Calculated properties

Calculations on γ-magnesium silver antimonide (at a temperature of 300 K) with r2SCAN+rVV10 yield a cubic forces at classical thermal displacements percent of harmonic of 23, a four phonon percent of heat carrying phonons scattering of 20 and a tunnelling percent of conductivity of 4.
Calculations on Mg$_2$TaVO$_6$ (R3) (at a temperature of 300 K) with r2SCAN+U yield a cubic forces at classical thermal displacements percent of harmonic of 16, a four phonon percent of heat carrying phonons scattering of 3 and a tunnelling percent of conductivity of 7.